[r²SCAN+rVV10] Fr2PCl5 (I4mm): volume of the conventional unit cell = 549.1 Å³, number of atoms in the cell = 16, volume per atom = 34.32 Å³
[r²SCAN+rVV10] orthorhombic NaCa₇Cu₆O₁₂Cl₄ (Amm2): cell volume V = 799.2 Å³, number of formula units Z = 2
[PET-OMat-S (machine-learned potential)] orthorhombic In₃PSb₂ (Imm2): unit-cell volume (Z = 2) = 394.2 Å³
[r²SCAN] Ta3Nb3V2Ir8Ge8 (Pm): unit cell volume (24 atoms) = 369.6 Å³
[r²SCAN+U+rVV10] NiTcCl6 (P-31m): unit cell volume (8 atoms) = 189.9 Å³
[r²SCAN] Pt2SnGe2 (P63/mmc): volume of the conventional unit cell (Z = 2) = 189.2 Å³
[PET-OMAD-S (machine-learned potential)] rhombohedral SnHfGe₂ (tin hafnium germanide) (R3m): volume of the unit cell (hexagonal axes) = 336.0 Å³, number of formula units Z = 3, volume per atom = 28.00 Å³
[r²SCAN] hexagonal ordered Al₀.₁₂₅In₀.₈₇₅ (P-6m2): volume of the unit cell (8 atoms) = 200.2 Å³
[HSE06] trigonal YSc₅Ga₆O₁₈ (yttrium scandium gallium oxide) (P3): volume of the unit cell (30 atoms) = 333.7 Å³, volume per atom = 11.12 Å³
[r²SCAN+rVV10] monoclinic Rb₃BiPu₂Se₆ (rubidium bismuth plutonium selenide) (C2/m): cell volume = 762.0 Å³, number of atoms in the cell = 24, volume per atom = 31.75 Å³
[GGA-PBEsol] PbTe3 (P4/mmm): unit-cell volume = 129.5 Å³, number of formula units Z = 1
[GGA-PBEsol] rhombohedral barium titanate (R3m): unit cell volume (hexagonal axes, Z = 3) = 192.8 Å³